Simulation summary

Task: estimate the r2SCAN meta-GGA result for triclinic PbLiP3O9 (space group #2) (evaluated at temperature T = 300 K).
Answer: 50% thermal conductivity accumulation frequency at 100 nm grain size 52 1/cm and 90% thermal conductivity accumulation frequency at 100 nm grain size 522 1/cm

Q: What does r2SCAN meta-GGA give for monoclinic Al5CuSe8 (space group #5) (evaluated at temperature T = 300 K)?
A: The 50% thermal conductivity accumulation frequency at 100 nm grain size is 48 1/cm and the 90% thermal conductivity accumulation frequency at 100 nm grain size is 113 1/cm.

Task: estimate the r2SCAN meta-GGA result for rhombohedral SnIn2MgO6 (space group #146) (evaluated at temperature T = 600 K).
Answer: 50% thermal conductivity accumulation frequency at 100 nm grain size 76 1/cm and 90% thermal conductivity accumulation frequency at 100 nm grain size 159 1/cm

Q: What does r2SCAN meta-GGA give for trigonal Rh2LaO6 (space group #162) (evaluated at temperature T = 600 K)?
A: The 50% thermal conductivity accumulation frequency at 100 nm grain size is 84 1/cm and the 90% thermal conductivity accumulation frequency at 100 nm grain size is 297 1/cm.

Q: What does r2SCAN meta-GGA give for AgSn4(PO4)6 (space group P-1) (at 300 K)?
A: The 50% thermal conductivity accumulation frequency at 100 nm grain size is 56 1/cm.

Task: estimate the r2SCAN+rVV10 result for orthorhombic MnK2Se2 (space group #72) (evaluated at temperature T = 300 K).
Answer: 50% thermal conductivity accumulation frequency at 100 nm grain size 40 1/cm and 90% thermal conductivity accumulation frequency at 100 nm grain size 111 1/cm

Task: estimate the r2SCAN meta-GGA result for orthorhombic Hf2N2S (space group #71) (evaluated at temperature T = 600 K).
Answer: 50% thermal conductivity accumulation frequency at 100 nm grain size 106 1/cm and 90% thermal conductivity accumulation frequency at 100 nm grain size 526 1/cm

Task: estimate the r2SCAN+U result for rhombohedral NiMgF6 (space group #148) (evaluated at temperature T = 300 K).
Answer: 50% thermal conductivity accumulation frequency at 100 nm grain size 84 1/cm and 90% thermal conductivity accumulation frequency at 100 nm grain size 272 1/cm